Computed values

| Compound | Space group | Case | Method | Result | experimental value |
|---|---|---|---|---|---|
| Na2ZrSeS2 | No. 12 | - | r²SCAN | nearest-neighbour Zr–S distance 2.55 Å; nearest-neighbour Zr–Se distance 2.74 Å; nearest-neighbour Na–Se distance 2.78 Å; nearest-neighbour Na–S distance 2.80 Å | - |
| SrMg2CuGa | No. 107 | on the lattice of SrMg2AuGa | GGA-PBEsol | room-temperature resistivity 15.6 uOhm cm | - |
| ordered Cd0.5Zn0.5S0.75Te0.25 | No. 160 | (11-20) slab, 4.0 Å film | HSE | calculated bandgap 3.38 eV | - |
| Na2O2 | No. 189 | - | HSE | electronic contribution to the dielectric constant 2.29; real part of the refractive index 1.51; refractive index anisotropy (Δn) 0.175; reflectivity below the band gap 0.042; electronic polarizability volume 3.48 Å³ per formula unit | - |
| Tl2Sn2S3 | C2/c | (010) surface | r²SCAN+rVV10 | surface energy γ 0.32 J m-2 | - |
| GaVO4 | No. 63 | - | r²SCAN | volumetric mass density 4.46 g cm⁻³; decomposition energy (negative if stable) -15 meV atom⁻¹; energy of cohesion 5.48 eV per atom | - |
| Y2Fe3Si5 | No. 128 | - | r²SCAN | calculated bandgap 0.00 eV | band gap 0 eV (tP40 (Fe3Sc2Si5 type), a metal, no gap) |
| ZrCoBC | No. 129 | - | r²SCAN | nearest-neighbour B–C distance 1.56 Å; nearest-neighbour Co–B distance 2.02 Å; nearest-neighbour Zr–C distance 2.22 Å | - |